compound  symmetry  functional  result  experiment
LaCo2Ge2  No. 139  DFT-r2SCAN  D_calc 7.70 g/cm³; decomposition energy ΔEd (compound minus competing phases) -13 meV atom⁻¹; crystal binding energy relative to isolated atoms 4.77 eV atom⁻¹; DOS at EF 0.64 per eV per atom  -
Ni2B  I4/mcm  r2SCAN+rVV10  D_calc 8.38 g/cm³; decomposition energy ΔEd (compound minus competing phases) -24 meV atom⁻¹; crystal binding energy relative to isolated atoms 5.67 eV atom⁻¹; DOS at EF 0.57 per eV per atom  density 7.9 g/cm³ (298 K)
Ba3Ni2O4(PO4)2  No. 166  r2SCAN+U  D_calc 4.92 g/cm³; decomposition energy ΔEd (compound minus competing phases) 50 meV atom⁻¹; DOS at EF 0.38 per eV per atom  -
BiMnNbO6  No. 149  DFT-r2SCAN  D_calc 6.65 g/cm³; decomposition energy ΔEd (compound minus competing phases) 22 meV atom⁻¹; crystal binding energy relative to isolated atoms 5.40 eV atom⁻¹  -
Cs3BaCa2Bi3  Pmmn  r2SCAN+rVV10  D_calc 4.82 g/cm³; decomposition energy ΔEd (compound minus competing phases) 36 meV atom⁻¹; crystal binding energy relative to isolated atoms 2.74 eV atom⁻¹  -
YCuSi  P-6m2  DFT-r2SCAN  D_calc 5.31 g/cm³; decomposition energy ΔEd (compound minus competing phases) 24 meV atom⁻¹; crystal binding energy relative to isolated atoms 4.94 eV atom⁻¹; DOS at EF 0.51 per eV per atom  -
CsCu2Cl3  No. 63  r2SCAN+rVV10  D_calc 4.14 g/cm³; decomposition energy ΔEd (compound minus competing phases) 31 meV atom⁻¹; crystal binding energy relative to isolated atoms 3.37 eV atom⁻¹  -
Fr2Rb2V3F10  I4/mmm  r2SCAN+U  D_calc 5.53 g/cm³; decomposition energy ΔEd (compound minus competing phases) 3 meV atom⁻¹  -